Computed values

| Formula | Symmetry | Case | Functional | E_sol(Cu) [eV] | ΔH_sol(Cu) at saturation [eV] | Misfit volume of Cu [Å3] | Solution enthalpy difference (at saturation minus from the element) [eV] |
|---|---|---|---|---|---|---|---|
| rhombohedral C4 Hf2 Nb1 W1 | R-3m, #166 | dilute Cu solute | r²SCAN | 3.07 | 3.07 | 8.5 | 0.00 |
| tetragonal Ir5 Os4 | I4/mmm, #139 | dilute Cu solute | r²SCAN | 0.63 | 0.63 | -1.7 | 0.00 |
| TiC | P63/mmc | dilute Cu solute | r²SCAN | 2.22 | 2.22 | 8.7 | 0.00 |